Calculated properties

* Na2UN3 (C2/m): r2SCAN shifted to the HSE06 gap long-wavelength limit of the optical refractive index n$_{∞}$ 2.96, ion-clamped dielectric constant 8.73, index of refraction n for 589 nm light 2.22, optical birefringence (λ → ∞) 1.214, double refraction for 589 nm light 2.421, direct absorption onset at α = 1 μm⁻¹ 1.08 eV
* CuCeBaSe$_{2}$S (Cmcm, #63): r2SCAN+rVV10 shifted to the HSE06 gap long-wavelength limit of the optical refractive index n$_{∞}$ 2.34, ion-clamped dielectric constant 5.46, index of refraction n for 589 nm light 2.44, optical birefringence (λ → ∞) 0.065, double refraction for 589 nm light 0.077, direct absorption onset at α = 1 μm⁻¹ 3.02 eV
* AlAsS$_{3}$ (C2/m, #12): r2SCAN+rVV10 shifted to the HSE06 gap long-wavelength limit of the optical refractive index n$_{∞}$ 2.53, ion-clamped dielectric constant 6.42, index of refraction n for 589 nm light 2.80, optical birefringence (λ → ∞) 0.148, double refraction for 589 nm light 0.285, direct absorption onset at α = 1 μm⁻¹ 2.05 eV
* C$_{6}$H$_{12}$K$_{2}$MnN$_{8}$O$_{16}$ (P$\bar{1}$, #2): r2SCAN+U+rVV10 shifted to the HSE06 gap long-wavelength limit of the optical refractive index n$_{∞}$ 1.81, ion-clamped dielectric constant 3.27, index of refraction n for 589 nm light 1.93, optical birefringence (λ → ∞) 0.577, double refraction for 589 nm light 0.787, direct absorption onset at α = 1 μm⁻¹ 2.45 eV
* Ce$_{2}$CaS$_{2}$F$_{4}$ (I4/mmm, #139): r2SCAN shifted to the HSE06 gap long-wavelength limit of the optical refractive index n$_{∞}$ 2.05, ion-clamped dielectric constant 4.20, index of refraction n for 589 nm light 2.25, optical birefringence (λ → ∞) 0.219, double refraction for 589 nm light 0.600, direct absorption onset at α = 1 μm⁻¹ 2.19 eV
* barium neptunium molybdenum oxide (Ba$_{2}$NpMoO$_{6}$) (C2/m, #12): r2SCAN+U shifted to the HSE06 gap long-wavelength limit of the optical refractive index n$_{∞}$ 2.33, ion-clamped dielectric constant 5.42, index of refraction n for 589 nm light 2.71, optical birefringence (λ → ∞) 0.144, double refraction for 589 nm light 0.416, direct absorption onset at α = 1 μm⁻¹ 1.72 eV
* MnTlSbCl$_{6}$ (P312, #149): r2SCAN+U+rVV10 shifted to the HSE06 gap long-wavelength limit of the optical refractive index n$_{∞}$ 2.00, ion-clamped dielectric constant 3.99, index of refraction n for 589 nm light 2.08, optical birefringence (λ → ∞) 0.023, double refraction for 589 nm light 0.026, Abbe number 16
* scandium tantalum chloride (ScTa$_{6}$Cl$_{18}$) (R$\bar{3}$, #148): r2SCAN shifted to the HSE06 gap long-wavelength limit of the optical refractive index n$_{∞}$ 2.33, ion-clamped dielectric constant 5.43, index of refraction n for 589 nm light 1.88, optical birefringence (λ → ∞) 0.003
* langasite-type TaFe$_{3}$Sr$_{3}$Si$_{2}$O$_{14}$: r2SCAN+U shifted to the HSE06 gap long-wavelength limit of the optical refractive index n$_{∞}$ 1.85, ion-clamped dielectric constant 3.43, index of refraction n for 589 nm light 1.89, optical birefringence (λ → ∞) 0.055, double refraction for 589 nm light 0.062, Abbe number 29
* lithium nickel ruthenium oxide (Li$_{3}$Ni$_{2}$RuO$_{6}$) (C2/m, #12): r2SCAN+U shifted to the HSE06 gap long-wavelength limit of the optical refractive index n$_{∞}$ 2.39, ion-clamped dielectric constant 5.72, index of refraction n for 589 nm light 3.06, optical birefringence (λ → ∞) 0.308, double refraction for 589 nm light 0.992, direct absorption onset at α = 1 μm⁻¹ 2.16 eV
* GeNTe (C2/m, #12): r2SCAN+rVV10 shifted to the HSE06 gap long-wavelength limit of the optical refractive index n$_{∞}$ 5.45, ion-clamped dielectric constant 29.7, optical birefringence (λ → ∞) 3.676, double refraction for 589 nm light 1.423, direct absorption onset at α = 1 μm⁻¹ 0.83 eV, calculated absorption onset energy minus bandgap 0.07 eV
* BiRbGeO$_{4}$ (P2$_{1}$/m, #11): r2SCAN shifted to the HSE06 gap + spin-orbit coupling long-wavelength limit of the optical refractive index n$_{∞}$ 1.84, ion-clamped dielectric constant 3.40, index of refraction n for 589 nm light 1.89, optical birefringence (λ → ∞) 0.068, double refraction for 589 nm light 0.080, Abbe number 23
* cadmium palladium neptunium oxide (CdPdNpO$_{6}$) (P$\bar{3}$1c, #163): r2SCAN shifted to the HSE06 gap long-wavelength limit of the optical refractive index n$_{∞}$ 2.46, ion-clamped dielectric constant 6.04, index of refraction n for 589 nm light 2.63, optical birefringence (λ → ∞) 0.292, double refraction for 589 nm light 0.355, Abbe number 8.7
* HfS$_{2}$ (hafnium disulfide) (R$\bar{3}$m, #166): r2SCAN+rVV10 shifted to the HSE06 gap long-wavelength limit of the optical refractive index n$_{∞}$ 2.74, ion-clamped dielectric constant 7.48, index of refraction n for 589 nm light 3.05, optical birefringence (λ → ∞) 0.375, double refraction for 589 nm light 0.515, direct absorption onset at α = 1 μm⁻¹ 2.83 eV [experiment: HfS2 (CdI2 type, P-3m1): electronic permittivity 6.2 (in the basal plane, 298 K, infrared reflectance); HfS2 (P-3m1): refractive index 2.49]
* francium rubidium iodide (FrRb$_{3}$I$_{4}$) (Cmmm, #65): r2SCAN shifted to the HSE06 gap + spin-orbit coupling long-wavelength limit of the optical refractive index n$_{∞}$ 1.71, ion-clamped dielectric constant 2.91, index of refraction n for 589 nm light 1.75, optical birefringence (λ → ∞) 0.002, double refraction for 589 nm light 0.002, Abbe number 26
* GaBiTeO$_{6}$ (P312, #149): r2SCAN shifted to the HSE06 gap + spin-orbit coupling long-wavelength limit of the optical refractive index n$_{∞}$ 2.15, ion-clamped dielectric constant 4.62, index of refraction n for 589 nm light 2.24, optical birefringence (λ → ∞) 0.019, double refraction for 589 nm light 0.028, Abbe number 16
* magnesium zinc oxide (Mg$_{2}$ZnO$_{3}$) (P$\bar{3}$m1, #164): r2SCAN shifted to the HSE06 gap long-wavelength limit of the optical refractive index n$_{∞}$ 1.79, ion-clamped dielectric constant 3.22, index of refraction n for 589 nm light 1.82, optical birefringence (λ → ∞) 0.004, double refraction for 589 nm light 0.004, Abbe number 53
* C$_{4}$HF$_{3}$N$_{2}$O (P2$_{1}$/c, #14): r2SCAN+rVV10 shifted to the HSE06 gap long-wavelength limit of the optical refractive index n$_{∞}$ 1.71, ion-clamped dielectric constant 2.94, index of refraction n for 589 nm light 1.76, optical birefringence (λ → ∞) 0.305, double refraction for 589 nm light 0.324, Abbe number 21
* BiCuPdTe3 (P212121): r2SCAN+rVV10 shifted to the HSE06 gap long-wavelength limit of the optical refractive index n$_{∞}$ 5.15, ion-clamped dielectric constant 26.5, index of refraction n for 589 nm light 4.09, optical birefringence (λ → ∞) 0.341, double refraction for 589 nm light 0.274, direct absorption onset at α = 1 μm⁻¹ 0.92 eV
* Rb$_{2}$GeBr$_{4}$ (I4/mmm, #139): r2SCAN+rVV10 shifted to the HSE06 gap long-wavelength limit of the optical refractive index n$_{∞}$ 2.20, ion-clamped dielectric constant 4.86, index of refraction n for 589 nm light 2.26, optical birefringence (λ → ∞) 0.386, double refraction for 589 nm light 0.376, direct absorption onset at α = 1 μm⁻¹ 1.55 eV
* thulium chromium chloride (TmCrCl$_{6}$) (C2, #5): r2SCAN+U+rVV10 shifted to the HSE06 gap long-wavelength limit of the optical refractive index n$_{∞}$ 1.84, ion-clamped dielectric constant 3.40, index of refraction n for 589 nm light 1.88, optical birefringence (λ → ∞) 0.040, double refraction for 589 nm light 0.044, Abbe number 28
* yttrium gallium oxide (Y$_{4}$Ga$_{2}$O$_{9}$) (P2$_{1}$/c, #14): r2SCAN shifted to the HSE06 gap long-wavelength limit of the optical refractive index n$_{∞}$ 1.85, ion-clamped dielectric constant 3.40, index of refraction n for 589 nm light 1.87, optical birefringence (λ → ∞) 0.025, double refraction for 589 nm light 0.026, Abbe number 45
* intermetallic Cs$_{3}$InBi$_{2}$ (Ibam, #72): r2SCAN shifted to the HSE06 gap + spin-orbit coupling long-wavelength limit of the optical refractive index n$_{∞}$ 3.22, ion-clamped dielectric constant 10.4, index of refraction n for 589 nm light 3.05, optical birefringence (λ → ∞) 0.354, double refraction for 589 nm light 0.461, direct absorption onset at α = 1 μm⁻¹ 0.51 eV
* CaBrCl (calcium bromide chloride) (P2$_{1}$/m, #11): r2SCAN+rVV10 shifted to the HSE06 gap long-wavelength limit of the optical refractive index n$_{∞}$ 1.71, ion-clamped dielectric constant 2.93, index of refraction n for 589 nm light 1.74, optical birefringence (λ → ∞) 0.033, double refraction for 589 nm light 0.034, Abbe number 41